DFT results

formula  symmetry  theory  unit cell volume (24 atoms) [Å³]
ZrTiV4Mo6  C2/m  HSE06  361.0